Computed values

With PET-MAD-S 1.6 (machine-learned potential), we obtain for GaAlAsSb in R3m a volume of the conventional unit cell (hexagonal axes) of 623.3 Å³ and a number of formula units Z of 6.

With PET-MAD-S 1.6 (machine-learned potential), we obtain for PbSn$_{2}$S$_{2}$Se in Cmc2$_{1}$ a conventional cell volume of 668.3 Å³ and a number of formula units Z of 4.

With DFT (PBE), we obtain for PbSnSe$_{2}$ in R-3m a unit-cell volume (hexagonal axes) of 345.4 Å³ and a number of atoms in the cell of 12.

With SevenNet-l3i5+D3(BJ) (machine-learned potential), we obtain for HfSSe in P3m1 a unit cell volume (3 atoms) of 69.03 Å³ and a volume per atom of 23.01 Å³.